DFT results

[r2SCAN] GaFe4Ge3 (No. 146): magnetic moment = 0.96 μ_B/atom